Calculated properties

When cadmium selenide (CdSe) [#225] is calculated with PET-MAD-S 1.6 (machine-learned potential), the volume of the unit cell (Z = 4) is 183.4 Å³ and the volume per atom is 22.92 Å³.
When CoSiF8 [#12] is calculated with r2SCAN+U, the unit cell volume (Z = 2) is 230.2 Å³.
We ran r2SCAN on CuGe3 [P-3m1] and found that its unit-cell volume (32 atoms) is 636.5 Å³.
When strontium barium arsenide (SrBa2As2) [#164] is calculated with r2SCAN, the conventional cell volume is 183.1 Å³ and the number of formula units Z is 1.
When Be2Al2CSe3 [#115] is calculated with r2SCAN, the volume of the conventional unit cell (Z = 1) is 134.1 Å³.
When Tl4Cr2F2I5Cl [C2/m] is calculated with SevenNet-l3i5 (machine-learned potential), the unit-cell volume is 882.3 Å³ and the number of formula units Z is 2.
When AuIn2 intermetallic [#225] is calculated with vdW-DF-cx, the volume of the unit cell is 285.2 Å³ and the number of formula units Z is 4.
When Al3B2As5 [#44] is calculated with r2SCAN+rVV10, the cell volume is 376.4 Å³ and the number of formula units Z is 2.
We ran PBEsol on IrPt intermetallic [#166] and found that its volume of the unit cell (hexagonal axes, 6 atoms) is 87.22 Å³ and its volume per atom is 14.54 Å³.
When Ge2Si [#63] is calculated with GFN1-xTB (tight binding), the unit-cell volume is 564.6 Å³ and the number of atoms in the cell is 24.
When HfAlIr2 intermetallic [#225] is calculated with CHGNet 0.3.0 (machine-learned potential), the conventional cell volume (16 atoms) is 254.1 Å³.
When MgPdIn4 [I4/mcm] is calculated with r2SCAN, the unit cell volume (24 atoms) is 533.8 Å³ and the volume per atom is 22.24 Å³.
We ran PBEsol on Si3P4 [#220] and found that its conventional cell volume (28 atoms) is 503.2 Å³.
When Ta3C2Si [#194] is calculated with PET-OMAD-S (machine-learned potential), the volume of the unit cell is 151.5 Å³, the number of formula units Z is 2 and the volume per atom is 12.63 Å³.
When Pd3PtAl3Ge [R3] is calculated with MACE-MPA-0 (machine-learned potential), the volume of the conventional unit cell (hexagonal axes) is 354.9 Å³ and the number of atoms in the cell is 24.
When BaIr2GaSn intermetallic [#129] is calculated with MACE-MPA-0 (machine-learned potential), the volume of the unit cell is 222.7 Å³ and the number of atoms in the cell is 10.
When potassium plutonium fluoride (KPuF4) [#123] is calculated with r2SCAN+U, the cell volume is 99.48 Å³ and the number of atoms in the cell is 6.
When tin hafnium zirconium oxide (Sn2HfZrO6) [#123] is calculated with LAK, the cell volume V is 144.5 Å³ and the number of formula units Z is 1.
When MgZn7O8 [P3m1] is calculated with rigid-ion Morse (force field), the conventional cell volume (16 atoms) is 186.9 Å³ and the volume per atom is 11.68 Å³.
When Na4CdZnSn2 [C2/m] is calculated with PBEsol, the unit cell volume is 425.4 Å³ and the number of formula units Z is 2.
When lanthanum boride (LaB6) [#221] is calculated with r2SCAN, the conventional cell volume is 71.62 Å³ and the number of atoms in the cell is 7.
When BaAg2HfSeS3 [P1] is calculated with r2SCAN, the unit cell volume is 208.6 Å³ and the number of atoms in the cell is 8.
When AlCu [R-3m] is calculated with MACE-MPA-0 (machine-learned potential), the conventional cell volume (hexagonal axes, Z = 3) is 82.05 Å³.
When GeBiSbSe4 [#119] is calculated with PBEsol, the unit cell volume is 368.1 Å³, the number of atoms in the cell is 14 and the volume per atom is 26.29 Å³.